Calculations on ZrNiAl (space group P-62m, No. 189) with r2SCAN yield a unit cell volume of 142.6 Å³ and a number of formula units Z of 3. With mBEEF, we obtain for Ta2CoSi2 (space group Immm) a unit cell volume (Z = 2) of 135.1 Å³ and a volume per atom of 13.51 Å³. With PBE, we obtain for CsK (space group Cmcm) a unit cell volume (8 atoms) of 760.2 Å³. Calculations on LiFeCl4 (space group I-4, No. 82) with PET-OMat-S (machine-learned potential) (remark: doubtful: it relaxed to a cell whose proportions differ from the given one's by over 8%) yield a unit cell volume (12 atoms) of 363.8 Å³. With r2SCAN, we obtain for CaCdP2O7 (space group P-1) a unit cell volume (22 atoms) of 267.7 Å³ and a volume per atom of 12.17 Å³. Calculations on Ca2MgAg5 (space group I4/mmm) with r2SCAN yield a unit cell volume of 338.9 Å³, a number of formula units Z of 2 and a volume per atom of 21.18 Å³. With r2SCAN+rVV10, we obtain for LaBi6SbS12 (space group P21/m, No. 11) a unit cell volume of 996.8 Å³ and a number of atoms in the cell of 40. Calculations on La2Pd2SiAs (space group P-6m2, No. 187) with PET-OMAD-S (machine-learned potential) yield a unit cell volume of 129.9 Å³ and a number of atoms in the cell of 6. With r2SCAN, we obtain for merenskyite (palladium ditelluride) a unit cell volume of 75.33 Å³ and a number of formula units Z of 1. With r2SCAN, we obtain for InGa4Sn (space group P6/mmm, No. 191) a unit cell volume (6 atoms) of 134.4 Å³. Calculations on ZnZr3O (space group Pm-3m, No. 221) with MACE-MPA-0 (machine-learned potential) yield a unit cell volume of 85.44 Å³ and a number of atoms in the cell of 5. Calculations on Fe3PdPt3Ni5 (space group Pmmm, No. 47) with MACE-MPA-0 (machine-learned potential) yield a unit cell volume of 155.6 Å³ and a number of atoms in the cell of 12. Calculations on In3NPAs (space group P3m1, No. 156) with PBEsol yield a unit cell volume of 136.1 Å³ and a number of formula units Z of 1. With r2SCAN, we obtain for Cs2VP2 (space group Ibam, No. 72) a unit cell volume (20 atoms) of 679.6 Å³. With PET-OMAD-S+D3(BJ) (machine-learned potential), we obtain for CsNaPdI2Br4 (space group I-4m2, No. 119) a unit cell volume of 545.3 Å³ and a number of atoms in the cell of 18. Calculations on GeSn5N8 (space group Pm) with PBE yield a unit cell volume of 228.6 Å³ and a number of formula units Z of 1. With MEAM (force field), we obtain for L12 VCo3 a unit cell volume of 44.78 Å³ and a number of atoms in the cell of 4. Calculations on NaF3 (space group R-3m, No. 166) with r2SCAN yield a unit cell volume (hexagonal axes) of 178.8 Å³ and a number of atoms in the cell of 12. With HSE06, we obtain for Cs3BiF6 (space group Fm-3m, No. 225) a unit cell volume (40 atoms) of 1051 Å³ and a volume per atom of 26.28 Å³. With CHGNet 0.3.0 (machine-learned potential), we obtain for Mg2MoO5 (space group C2, No. 5) a unit cell volume of 199.4 Å³ and a number of formula units Z of 2. With r2SCAN, we obtain for Cd2HgZnS4 (space group Cm, No. 8) a unit cell volume (32 atoms) of 768.5 Å³ and a volume per atom of 24.02 Å³. Calculations on cadmium oxide (space group F-43m, No. 216) with LDA yield a unit cell volume of 126.1 Å³ and a number of formula units Z of 4. With HSEsol, we obtain for MgBe4TeSe4 (space group P21, No. 4) a unit cell volume (Z = 2) of 386.6 Å³. With r2SCAN+rVV10+SOC, we obtain for MgPb2Sn2Te5 (space group Imm2, No. 44) a unit cell volume of 632.9 Å³, a number of atoms in the cell of 20 and a volume per atom of 31.64 Å³.